DFT results

crystal  symmetry  method  remark  result
NaMgAs  P4/nmm  DFT (r2SCAN)  -  cell volume (6 atoms) 137.3 Å³; volume per atom 22.88 Å³
Pd4CuNiIn6  I4/mmm  DFT (PBEsol)  -  cell volume (24 atoms) 398.9 Å³
AgCaYF6  P3  hybrid DFT (HSE06)  -  cell volume (Z = 1) 115.8 Å³; volume per atom 12.86 Å³
Zr2B3  Cmcm  DFT (r2SCAN)  -  cell volume 231.3 Å³; number of atoms in the cell 20; volume per atom 11.56 Å³
HgHfF6  R-3  SCAN+rVV10  doubtful: it relaxed to a cell whose proportions differ from the given one's by over 8%  cell volume (hexagonal axes, Z = 3) 358.1 Å³
ordered PtSn0.5Si0.5  P21/m  DFT (PBEsol)  -  cell volume 142.0 Å³; number of atoms in the cell 8; volume per atom 17.75 Å³
ordered GaP0.75Sb0.25  R3m  GFN1-xTB (tight binding)  -  cell volume (hexagonal axes) 575.8 Å³; number of atoms in the cell 24
TaMoW3  I4mm  r2SCAN+rVV10  -  cell volume 160.7 Å³; number of atoms in the cell 10
In2Ga3AlSb3As3  Cm  PBE+D3(BJ)  -  cell volume (Z = 2) 666.2 Å³
NiVF4  P21/c  r2SCAN+U  -  cell volume (Z = 2) 141.5 Å³
Sr3CoTaO7  I4mm  r2SCAN+U  -  cell volume (24 atoms) 325.9 Å³
CsK2Ag3P2  R-3m  r2SCAN+rVV10  -  cell volume (hexagonal axes) 645.8 Å³; number of formula units Z 3
Na2SiO3 (sodium metasilicate)  Cmc21  r2SCAN0  -  cell volume 300.7 Å³; number of atoms in the cell 24
Ti2MoCo  P4/mmm  DFT (PBEsol)  -  cell volume (Z = 1) 55.94 Å³
V4Mn5  I4/mmm  DFT (PBEsol)  -  cell volume 204.2 Å³; number of formula units Z 2
Ca2CuSe3  P-3m1  DFT (r2SCAN)  -  cell volume (12 atoms) 289.4 Å³; volume per atom 24.12 Å³
YGa3  P63/mmc  DFT (r2SCAN)  -  cell volume 153.7 Å³; number of formula units Z 2; volume per atom 19.21 Å³
NbMo  Imma  r2SCAN-L  -  cell volume (8 atoms) 134.9 Å³; volume per atom 16.86 Å³
YbCd6  I23  BLYP  -  cell volume 4353 Å³; number of atoms in the cell 168
Ru2TaGe  C2/m  DFT (r2SCAN)  -  cell volume 235.2 Å³; number of atoms in the cell 16; volume per atom 14.70 Å³
half-Heusler LiMgSb  F-43m  DFT (r2SCAN)  -  cell volume (12 atoms) 291.7 Å³
Mo2Ru6B  Fm-3m  DFT (r2SCAN)  -  cell volume 478.8 Å³; number of formula units Z 4
WTiO4  Pmma  DFT (r2SCAN)  -  cell volume (12 atoms) 136.3 Å³
Ba2HgCdO4  P4/mmm  PET-OMat-S (machine-learned potential)  -  cell volume (8 atoms) 174.0 Å³; volume per atom 21.75 Å³